First-principles data

crystal	space group	system	functional	remark	result
Ni4Cu3Al7	Amm2	Zn substituting for Ni (site 3 of 4), 25% Zn	DFT (LDA)	-	electronic DOS in a window of about ±0.4 eV centered on the Fermi energy 0.300 states/eV per atom
TiRhCu2	I4/mmm	Sc substituting for Ti, 1 in 9	DFT (r2SCAN)	-	electronic DOS in a window of about ±0.4 eV centered on the Fermi energy 0.368 states/eV per atom
orthorhombic CaRhIn₄	#51	-	DFT (r2SCAN)	-	electronic DOS in a window of about ±0.4 eV centered on the Fermi energy 0.256 states/eV per atom
HfRhSi	Pnma	-	DFT (PBEsol)	-	electronic DOS in a window of about ±0.4 eV centered on the Fermi energy 0.608 states/eV per atom
orthorhombic Mo₃ReS₆Se₂	#25	-	r²SCAN+D3(BJ)	doubtful: a reported test of magnetic order or of stability may not show what is said of it	electronic DOS in a window of about ±0.4 eV centered on the Fermi energy 0.264 states/eV per atom
cubic UPtAu₄	#216	-	DFT (r2SCAN)	-	electronic DOS in a window of about ±0.4 eV centered on the Fermi energy 0.734 states/eV per atom; electron spin polarization in an energy window around EF 39.85 %; largest single-site spin moment (m_max) 2.521 μ_B
tetragonal Ti₂Pt₂Pd	#127	iridium substitutional on platinum, 1 in 12	DFT (r2SCAN)	-	electronic DOS in a window of about ±0.4 eV centered on the Fermi energy 0.607 states/eV per atom
trigonal Ti₉In₃O₂	#164	zirconium substitutional on titanium (13-fold site), 1 in 18	mBEEF	-	electronic DOS in a window of about ±0.4 eV centered on the Fermi energy 0.949 states/eV per atom
K2RuBr6	Fm-3m	neutral Ru vacancy, 36-atom cell	DFT (r2SCAN)	doubtful	electronic DOS in a window of about ±0.4 eV centered on the Fermi energy 0.574 states/eV per atom; electron spin polarization in an energy window around EF -73.01 %; net spin magnetic moment per cell 10 μ_B
rhombohedral MoB₂	-	nickel substitutional on molybdenum, 1 in 8	TM	-	electronic DOS in a window of about ±0.4 eV centered on the Fermi energy 0.367 states/eV per atom
monoclinic TaMoIr₁₀	#12	-	r²SCAN+rVV10	-	electronic DOS in a window of about ±0.4 eV centered on the Fermi energy 0.630 states/eV per atom
tetragonal Fe₁₃CoIr₂	#123	-	DFT (r2SCAN)	-	electronic DOS in a window of about ±0.4 eV centered on the Fermi energy 0.559 states/eV per atom; electron spin polarization in an energy window around EF -32.98 %; polycrystalline shear modulus in the Voigt-Reuss-Hill approximation 92.67 GPa; Young's modulus (Voigt–Reuss–Hill average) 241.3 GPa; c11 287.4 GPa; c12 164.8 GPa